DFT results

Crystal & Space group & Method & Result \\
\hline
monoclinic TiNbN₂ & C2/m & r2SCAN meta-GGA & unit-cell volume 243.0 Å³; number of formula units Z 6 \\
tetragonal Au₄Al & I4/m & r2SCAN meta-GGA & unit-cell volume 169.5 Å³; number of formula units Z 2 \\
tetragonal BaLaCuTiO₆ & P4/mmm & r2SCAN+U & unit-cell volume (Z = 2) 244.8 Å³ \\
orthorhombic Ni₆Fe₃Si₃O₁₆ & Pmm2 & r2SCAN meta-GGA & unit-cell volume 543.2 Å³; number of formula units Z 2; volume per atom 9.700 Å³ \\
rhombohedral GaAlP₂ & R-3m & r2SCAN meta-GGA & unit-cell volume (hexagonal axes) 498.4 Å³; number of formula units Z 6 \\
orthorhombic Al₂B₂N₃Sb & Amm2 & DFT (PBEsol) & unit-cell volume (Z = 2) 227.6 Å³ \\
trigonal Ga₃B₅N₆P₂ & P3m1 & r2SCAN+rVV10 & unit-cell volume 213.7 Å³; number of formula units Z 1 \\
rhombohedral SrEu(CO₃)₂ & R3m & r2SCAN meta-GGA & unit-cell volume (hexagonal axes, 30 atoms) 382.2 Å³ \\
HfTiS4 & C2/c & r2SCAN+D3(BJ) & unit-cell volume 495.2 Å³; number of formula units Z 4; volume per atom 20.63 Å³ \\
triclinic TaNbP₄ & P1 & DFT (PBEsol) & unit-cell volume 93.54 Å³; number of formula units Z 1 \\
orthorhombic Ca₂Mg₂SiGe & Pmc2₁ & r2SCAN meta-GGA & unit-cell volume 275.3 Å³; number of atoms in the cell 12; volume per atom 22.94 Å³ \\
B1 yttrium nitride & - & DFT-LDA & unit-cell volume (8 atoms) 112.6 Å³ \\
Si2CGe & Pmn21 & PET-OMat-S (machine-learned potential) & unit-cell volume 120.7 Å³; number of formula units Z 2 \\
MgZn2S3 & Pmn21 & PET-OMAD-S (machine-learned potential) & unit-cell volume 243.3 Å³; number of atoms in the cell 12; volume per atom 20.27 Å³ \\
orthorhombic YHSe₂ & Pmn2₁ & rVV10 & unit-cell volume 195.7 Å³; number of atoms in the cell 8 \\
hexagonal YMn₂Al₉ & P6/mmm & r2SCAN meta-GGA & unit-cell volume 196.1 Å³; number of atoms in the cell 12 \\